Computed values

At the r2SCAN with HSE06 band edges level, a Cu self-interstitial in Cu10Te4S13 (#8) shows a unpaired electrons (charge +1) of 0.00, a unpaired electrons (charge 0) of 1 and a unpaired electrons (charge -1) of 0.00.
According to HSE06 hybrid DFT, NaCrGe2O6 (C2/c) has a sizes of the largest moments within atomic spheres (Cr) of 2.45 μB.
According to r2SCAN meta-GGA, Ag2P7 (#12) has an energy above hull of 4 meV/atom, a cohesive energy of 3.33 eV/atom and a density of 3.91 g/cm³.
According to r2SCAN+rVV10, FeTh3Br3 (P21/m) has a formation energy of -1.04 eV/atom.
According to r2SCAN meta-GGA, a N self-interstitial in amorphous HfSiNO (atomic ratio Hf:Si:N:O = 18.2:18.2:18.2:45.5) (⟨…⟩ over sites) (remark: the same calculation in HSE06 failed its lab check in oxides; a learned potential made the glass) has a transition level above valence band (-1/-3) of 1.62 eV, a transition level above valence band (0/-3) of 1.59 eV and a transition level above valence band (+1/-3) of 1.50 eV.
At the AM05 level, a neutral Se interstitial in Cd4HgS2Se3 (Cm) (30-atom cell, from the pure elements) (remark: doubtful: it includes the strain energy of another functional's geometry) shows a formation energy of 1.56 eV.
According to rMGGAC, Ba2AuAlO4 (#123) has an electron effective mass of 0.99 m_e.
At the DFT (PBEsol) level, Mg2HgZn3S6 (#156) shows a lowest optical phonon at the zone centre (negative if imaginary) of 25.54 cm⁻¹.
According to DFT (PBEsol), Ni2Au (P-3m1) has a density of states within about 0.4 eV of the Fermi level of 1.359 states/eV per atom, a spin polarisation near the Fermi level of -62.64 % and a largest spin moment on one atom of 0.600 μB.
According to r2SCAN meta-GGA, Li2AgZnF8 (#65) has a states at the Fermi level of 0.28 per eV per atom.
According to r2SCAN meta-GGA, AgTaCl6 (R-3) (at 1 GPa) (remark: without LO-TO splitting) has a highest zone-center phonon of 382 cm-1.
At the r2SCAN meta-GGA level, WVN (#10) shows a calculated band gap of 0.00 eV.
At the r2SCAN+rVV10 level, CuUBr6 (#5) shows a magnetisation of 0.047 T.
At the r2SCAN+U level, FeOF (Pnma) (at 600 K) shows a lattice thermal conductivity within one 100 nm grain (a) of 2.4 W/(m K), a lattice thermal conductivity within one 100 nm grain (b) of 4.8 W/(m K) and a lattice thermal conductivity within one 100 nm grain (c) of 2.5 W/(m K).
At the r2SCAN meta-GGA level, Mg5TaPt6 (#65) shows a resistivity times mean free path along worst axis of 34.0 ×10⁻¹⁶ Ω m².
According to r2SCAN meta-GGA, MgAu2F8 (#14) has a nearest neighbours (Au–F) of 1.90 Å and a nearest neighbours (Mg–F) of 1.98 Å.
According to r2SCAN with HSE06 band edges, Zn-site Al in CaZnO2 (#33) (in the growth environment that most promotes this defect) has a formation energy with Fermi level in mid gap of -0.98 eV.
At the r2SCAN+U level, CaNi2O4 (#141) shows an electrons per atom (filled shells, Ni 3d) of 8.0, a band centre from the valence band top (filled shells, Ni 3d) of -3.57 eV, an electrons per atom (filled shells, O 2p) of 5.1 and a band centre from the valence band top (filled shells, O 2p) of -3.09 eV.
According to DFT (PBEsol), TlSnI3 (#148) has a volume of 43.6 Å³/atom.
According to DFT (PBEsol), Sc2In2SbTe3 (#44) has a density of 6.093 g/cm³, a mean distance to the nearest neighbour of 2.935 Å, a lattice constant a of 5.926 Å, a lattice constant b of 6.154 Å, a lattice constant c of 12.32 Å and a mean distance from the Sc site to its 6 nearest neighbours of 2.991 Å.
According to HSE06 hybrid DFT, elpasolite Cs2KCuF6 ((111) biaxial strain, ε = -0.8%) has a largest spin moment on one atom of 1.302 μB, an energy relative to the unstrained cell of 0.431 meV/atom and a mean in-plane stress, positive in tension of -0.478 GPa.
According to r2SCAN+rVV10, C10H18Cu2N4O10 (#2) has an energy above hull of 117 meV/atom, a cohesive energy of 4.61 eV/atom and a density of 2.05 g/cm³.
According to r2SCAN meta-GGA, V12RhAl3 (#47) has a resistivity times mean free path along worst axis of 18.1 ×10⁻¹⁶ Ω m².
According to r2SCAN meta-GGA, CsCo2As2 (#139) has a quadrupole coupling size (Co) of 16.5 MHz, a highest NQR line (Co) of 3.53 MHz, a field gradient Vzz (As) of -3.90 ×10²¹ V/m², a field gradient's asymmetry (As) of 0.00, a quadrupole coupling size (As) of 29.3 MHz and a highest NQR line (As) of 14.7 MHz.
According to r2SCAN meta-GGA, ZnGa2S4 (#74) has a bulk modulus of 91 GPa.
According to r2SCAN meta-GGA, La4Cu2O (#139) has an electrons per atom (filled shells, La 5d) of 2.2, a band centre from the Fermi level (filled shells, La 5d) of -1.44 eV, an electrons per atom (filled shells, La 4f) of 0.1, a band centre from the Fermi level (filled shells, La 4f) of -2.03 eV, an electrons per atom (filled shells, Cu 3d) of 9.6 and a band centre from the Fermi level (filled shells, Cu 3d) of -3.11 eV.
At the r2SCAN+rVV10 with HSE06 band edges level, Nb(110) on TiO2-ended BaTiO3(001) (cubic perovskite structure) shows an electron barrier of 0.08 eV.
At the HSE06 hybrid DFT level, Sb-site Sn (site 3 of 3) in ordered In0.6Ga0.4Sb (#22) (site fraction 1/15) shows a calculated gap between filled and empty levels of 0.000 eV.
At the r2SCAN meta-GGA level, TaV4Ga3 (#71) shows a states at Fermi level with spin-orbit coupling of 0.54 per eV per atom.
At the r2SCAN meta-GGA level, Ba2PdAu4Ga3 (#115) shows an electrons per atom (filled shells, Ga 4s) of 1.5, a band centre from the Fermi level (filled shells, Ga 4s) of -6.15 eV, an electrons per atom (filled shells, Ga 4p) of 2.5 and a band centre from the Fermi level (filled shells, Ga 4p) of -2.93 eV.
According to r2SCAN with HSE06 band edges, H at an interstitial site in Mg2Te2O7 (#8) has a unpaired electrons (charge +1) of 0.00, a unpaired electrons (charge 0) of 1 and a unpaired electrons (charge -1) of 0.00.
At the HSE06 hybrid DFT level, NaCoAsCl6 (P312) shows a calculated least direct gap of 3.70 eV.